* melt-quenched amorphous Hf0.72Al0.28O0.74N0.74: r2SCAN+rVV10 (remark: a learned potential made the glass) optical dielectric constant 5.40, static dielectric constant κ 21.8
* amorphous Sb20Si13Te35Se32: r2SCAN+rVV10 (remark: a learned potential made the glass) optical dielectric constant 11.2, static dielectric constant κ 27.8
* melt-quenched amorphous Se35Si29As27Ge9: r2SCAN+rVV10 (remark: a learned potential made the glass) optical dielectric constant 8.00, static dielectric constant κ 12.0
* melt-quenched amorphous Al2O3-TiO2 (molar ratio 65.3:34.7): r2SCAN+rVV10 (remark: a learned potential made the glass) optical dielectric constant 3.36, static dielectric constant κ 11.8
* amorphous Zr36Hf35Al29 oxide: r2SCAN+rVV10 (remark: a learned potential made the glass) optical dielectric constant 4.15, static dielectric constant κ 20.0
* melt-quenched amorphous Ta2O5-Nb2O5-HfO2 (molar ratio 50.9:24.6:24.6): r2SCAN+rVV10 (remark: a learned potential made the glass) optical dielectric constant 4.34, static dielectric constant κ 20.1
* melt-quenched amorphous Bi2O3-Al2O3-ZnO (molar ratio 55.8:21.2:23): r2SCAN+rVV10 (remark: a learned potential made the glass) optical dielectric constant 4.65, static dielectric constant κ 22.9
* melt-quenched amorphous SnO2-SiO2-In2O3 (molar ratio 62.6:25.7:11.7): r2SCAN+rVV10 (remark: a learned potential made the glass) optical dielectric constant 3.77, static dielectric constant κ 12.4
* melt-quenched amorphous Hf0.46Al0.44La0.05Si0.05O1.63N0.09: r2SCAN+rVV10 (remark: a learned potential made the glass) optical dielectric constant 3.74, static dielectric constant κ 16.0
* melt-quenched amorphous In2O3-Ga2O3-SnO2 (29.9 mol% In2O3 and 27.6 mol% Ga2O3, balance SnO2): r2SCAN+rVV10 (remark: a learned potential made the glass) optical dielectric constant 4.17, static dielectric constant κ 15.2
* amorphous Hf59Si30Al11 oxide: r2SCAN+rVV10 (remark: a learned potential made the glass) optical dielectric constant 3.43, static dielectric constant κ 11.8
* melt-quenched amorphous Si0.8B0.2O1.16N0.5: r2SCAN+rVV10 (remark: a learned potential made the glass) optical dielectric constant 2.63, static dielectric constant κ 4.94
* melt-quenched amorphous SiO2-Al2O3-B2O3 (molar ratio 68.4:23:8.6): r2SCAN+rVV10 (remark: a learned potential made the glass) optical dielectric constant 2.28, static dielectric constant κ 4.73
* amorphous Hf54Y46 oxide: r2SCAN+rVV10 (remark: a learned potential made the glass) optical dielectric constant 4.24, static dielectric constant κ 20.7